Computed values

crystal & symmetry & theory & result \\
\hline
TaBiO$_{4}$ & Cmmm, #65 & PBE & unit cell volume 174.5 Å³; number of atoms in the cell 12; volume per atom 14.54 Å³ \\
NbLiO$_{3}$ & C2/m, #12 & LDA & cell volume V (20 atoms) 227.3 Å³ \\
TaW3 & Cmcm & HISS & unit cell volume (Z = 4) 258.3 Å³; volume per atom 16.14 Å³ \\
YbCs$_{2}$BrCl$_{3}$ & Cmcm, #63 & PBEsol & conventional cell volume 970.1 Å³; number of atoms in the cell 28 \\